Calculated properties

| compound | space group | system | theory | ε_zz (z normal to the (0001) plane) [%] |
|---|---|---|---|---|
| W2Mo2SSe7 | P3m1 | +1.5% biaxial strain in the (0001) plane | r²SCAN+rVV10 | -0.678 |